First-principles data

Within the RPA on formation and cohesion (on r²SCAN's orbitals), the magnesium beryllium telluride MgBeTe2 (space group I-42d, tetragonal) is found to have a formation energy by the RPA of -0.80 eV per atom and a cohesive energy by the RPA of 3.04 eV per atom. intermetallic MnFe2Ga3 (space group Cmmm, orthorhombic) was studied in the RPA on formation and cohesion (on r²SCAN's orbitals) (remark: from α-Mn), where its formation energy by the RPA equals -0.189 eV per atom. Within the RPA on formation and cohesion (on r²SCAN's orbitals), intermetallic ZrCu5 (space group F-43m, cubic) (remark: from hcp Zr) is found to have a formation energy by the RPA of -0.12 eV per atom. Within the RPA on formation and cohesion (on r²SCAN's orbitals), Be2B2O5 (space group P21) is found to have a formation energy by the RPA of -2.80 eV per atom and a cohesive energy by the RPA of 6.12 eV per atom. Measurements on CdTiO3 (R-3) find a formation enthalpy of -1186.6 kJ/mol, or -2.4597 eV/atom (hexagonal, 298 K). ilmenite cadmium titanate (space group R-3, rhombohedral) was studied in the RPA on formation and cohesion (on r²SCAN's orbitals) (remark: from hcp Ti), where its formation energy by the RPA equals -2.48 eV per atom. Within the RPA on formation and cohesion (on r²SCAN's orbitals), chalcopyrite magnesium germanium arsenide (remark: from grey As) is found to have a formation energy by the RPA of -0.35 eV per atom. the tantalum cobalt boride Ta3CoB5 (space group P-62m, hexagonal) was studied in the RPA on formation and cohesion (on r²SCAN's orbitals) (remark: from ferromagnetic hcp Co), where its formation energy by the RPA equals -0.61 eV per atom. Within the RPA on formation and cohesion (on r²SCAN's orbitals), calcium tellurate (space group Pbcn, orthorhombic) is found to have a formation energy by the RPA of -2.01 eV per atom and a cohesive energy by the RPA of 4.28 eV per atom.